formula, symmetry, theory, remark, result
Y2P2TeSe, P-1, PET-MAD-S 1.6 (machine-learned potential), -, volume of the conventional unit cell 276.8 Å³; number of formula units Z 2
Li₂RaGeTe₄, No. 121, PET-MAD-S 1.6 (machine-learned potential), -, cell volume (Z = 2) 543.7 Å³; volume per atom 33.98 Å³
intermetallic GdFe₄Al₈, No. 139, r2SCAN meta-GGA, -, volume of the unit cell (26 atoms) 381.9 Å³
potassium lanthanum lutetium telluride K₂LaLuTe₄, No. 12, GGA-PBE, -, unit cell volume 602.4 Å³; number of formula units Z 2
SiSn, No. 69, PET-OMat-S (machine-learned potential), -, unit cell volume 468.1 Å³; number of formula units Z 8; volume per atom 29.25 Å³
niobium nickel silicide NbNiSi₃, No. 65, SevenNet-l3i5 (machine-learned potential), -, volume of the conventional unit cell 284.8 Å³; number of formula units Z 4
marcasite-type ruthenium diantimonide, -, r2SCAN meta-GGA, -, unit cell volume (6 atoms) 128.9 Å³; volume per atom 21.49 Å³
Na₂CuClBr₂, No. 156, PBE+D3(BJ), -, volume of the conventional unit cell (6 atoms) 131.3 Å³
NbNi2Al, P4/mmm, GGA-PBEsol, -, cell volume V 50.86 Å³; number of atoms in the cell 4
HfTa2V3N6, P-6m2, HSE06 hybrid DFT, -, cell volume V 115.4 Å³; number of atoms in the cell 12
copper niobium oxide Cu₃Nb₇O₁₉, No. 4, r2SCAN+U, -, unit cell volume 689.0 Å³; number of atoms in the cell 58; volume per atom 11.88 Å³
bismuth nickel oxide Bi₂Ni₂O₅, No. 12, r2SCAN+U+rVV10, -, unit-cell volume 490.3 Å³; number of atoms in the cell 36
CaO3, Aea2, SevenNet-0+D3(BJ) (machine-learned potential), -, volume of the unit cell (Z = 4) 200.6 Å³; volume per atom 12.54 Å³
yttrium rhodium gallium germanide YRh₂GaGe, No. 107, r2SCAN meta-GGA, -, volume of the conventional unit cell 175.2 Å³; number of atoms in the cell 10
Pb₄SSe₂Te, No. 6, GGA-PBE, -, cell volume V 300.5 Å³; number of formula units Z 1
intermetallic ZrPd₆Bi, No. 123, rev-vdW-DF2, -, cell volume (Z = 1) 136.3 Å³
intermetallic LaNbSn₂, No. 38, r2SCAN meta-GGA, -, unit cell volume 1293 Å³; number of formula units Z 12
Mg₃Cd₅S₇Se, No. 156, GGA-PBEsol, -, cell volume (16 atoms) 387.6 Å³
intermetallic NiFe, No. 166, GGA-PBEsol, -, "unit-cell volume (hexagonal axes, 6 atoms) 64.51 Å³; volume per atom 10.75 Å³"
Pt, Fm-3m, GFN1-xTB (tight binding), -, conventional cell volume (4 atoms) 69.10 Å³
lanthanum indium gallium oxide La₄InGa₃O₁₂, No. 2, r2SCAN meta-GGA, -, unit cell volume 249.3 Å³; number of formula units Z 1
YTaN₂O, No. 99, GGA-PBEsol, doubtful: it relaxed to a cell whose proportions differ from the given one's by over 8%, volume of the conventional unit cell 66.47 Å³; number of atoms in the cell 5
gallium vanadium oxide Ga₃VO₆, No. 12, r2SCAN+U, -, volume of the conventional unit cell 205.8 Å³; number of atoms in the cell 20; volume per atom 10.29 Å³
intermetallic PdNiCuIn, No. 119, HSE12, -, unit cell volume (Z = 2) 113.9 Å³
Ca₃Te₂Se, No. 164, r2SCAN+rVV10, -, unit cell volume 178.9 Å³; number of formula units Z 1
HgCd5Se3Te3, Pm, r2SCAN meta-GGA, -, conventional cell volume 385.2 Å³; number of atoms in the cell 12
BaRa₂Al₃Si₃H₃, No. 146, GGA-PBEsol, -, unit cell volume (hexagonal axes) 764.6 Å³; number of atoms in the cell 36
tin silicide SnSi₂, No. 12, MACE-MPA-0 (machine-learned potential), -, cell volume V 298.5 Å³; number of formula units Z 4; volume per atom 24.87 Å³
ilmenite-type sodium niobium oxide, No. 148, GGA-PBEsol, -, "volume of the conventional unit cell (hexagonal axes, Z = 6) 384.0 Å³"
intermetallic BaMgAu₂In₂, No. 164, PET-MAD-S 1.6 (machine-learned potential), -, volume of the conventional unit cell 153.1 Å³; number of atoms in the cell 6
Ti4Pt, R-3m, r2SCAN meta-GGA, -, "unit cell volume (hexagonal axes, 15 atoms) 240.9 Å³"
Y2Ge3, Immm, r2SCAN meta-GGA, -, conventional cell volume 218.0 Å³; number of formula units Z 2